{"compound": "Ag₃InCl₇", "space_group": "Cm", "method": "r²SCAN+rVV10", "atomic volume [Å³ per atom]": 25.3}